Be2Sn2As3P (C2), temperature: 300
functional: hybrid DFT (HSE06)
lattice thermal conductivity in its best direction at 300 K by the Boltzmann equation in HSE06: 26.84 W/(m K)
mean lattice thermal conductivity with one isotope of each element at 300 K by the Boltzmann equation in HSE06: 27.93 W/(m K)
share of the heat-carrying phonons' scattering that is by four-phonon collisions at 300 K by the Boltzmann equation in HSE06: 5.7 %
free path beyond which half of the heat is carried at 300 K by the Boltzmann equation in HSE06: 396.2 nm
lattice thermal conductivity along a at 300 K by the Boltzmann equation in HSE06: 25.32 W/(m K)
lattice thermal conductivity along b at 300 K by the Boltzmann equation in HSE06: 26.80 W/(m K)

GeInSe (R-3m), temperature: 300
functional: HSE06+D3
lattice thermal conductivity in its best direction at 300 K by the Boltzmann equation in HSE06: 16.74 W/(m K)
mean lattice thermal conductivity with one isotope of each element at 300 K by the Boltzmann equation in HSE06: 12.67 W/(m K)
share of the heat-carrying phonons' scattering that is by four-phonon collisions at 300 K by the Boltzmann equation in HSE06: 13.5 %
free path beyond which half of the heat is carried at 300 K by the Boltzmann equation in HSE06: 90.4 nm
lattice thermal conductivity along a at 300 K by the Boltzmann equation in HSE06: 16.74 W/(m K)
lattice thermal conductivity along b at 300 K by the Boltzmann equation in HSE06: 16.74 W/(m K)

scheelite O4SrW (I4_1/a)
functional: hybrid DFT (HSE06)
lattice thermal conductivity in its best direction at 300 K by the Boltzmann equation in HSE06: 2.60 W/(m K)